We ran r²SCAN on cubic V3SnN (Pm-3m, No. 221) and found that its average volume per atom is 12.9 Å³ per atom.
When tetragonal Ti4O5 (I4/m, No. 87) is calculated with HSE06, the magnitude of the largest Ti magnetic moment within atomic spheres is 0.85 Bohr magnetons.
When a (110) slab of tetragonal Ba5SbI4 (I4/m, No. 87) is calculated with r²SCAN, the E_surf is 0.28 J/m².
When orthorhombic CaLaCuS3 (Pnma, No. 62) is calculated with r²SCAN, the elastic tensor component C44 is 33.1 GPa, the elastic tensor component C55 is 45.8 GPa and the elastic tensor component C66 is 22.6 GPa.
We ran r²SCAN on a (211) slab of tetragonal dimanganese boride and found that its WF is 4.65 eV.
When monoclinic LaErS3 (P21/m, No. 11) is calculated with r²SCAN shifted to the HSE06 gap, the refractive index at 589 nm for light polarized nearly perpendicular to the ab plane is 2.74, the b-axis refractive index at 589 nm is 2.75 and the refractive index at 589 nm in a direction 7° from the a axis is 2.77.
We ran r²SCAN on hexagonal Hf3Cu4Si2 (P-62m, No. 189) and found that its average Bader volume of Hf is 13.9 Å3, its average Bader volume of Cu is 14.1 Å3 and its average Bader volume of Si is 18.3 Å3.
We ran HSE06 on Be13Se15 (Cm) and found that its calculated direct gap Eg^dir is 1.31 eV.
We ran r²SCAN+U on rhombohedral NaNi2NpO6 (R3, No. 146) and found that its size of the spin moment per nickel atom with spin-orbit interaction included is 1.66 Bohr magnetons.
We ran r²SCAN on hexagonal Ti4InC2Bi (P-6m2, No. 187) and found that its spectral position of the reflectivity minimum is 460 nm and its reflectance at the dip is 41 %.
We ran PET-OMat-S (machine-learned potential) on layered hexagonal MgMoN2 (-2% uniaxial strain parallel to [0001]) and found that its strain-induced change in total energy is 5.770 meV per atom and its uniaxial stress σ (positive in tension) is -9.827 GPa.
We ran r²SCAN on cubic MoFeGe (F-43m, No. 216) and found that its 1D u_rms(Mo) at 298 K is 0.053 Å, its 1D u_rms(Fe) at 298 K is 0.055 Å and its 1D u_rms(Ge) at 298 K is 0.060 Å.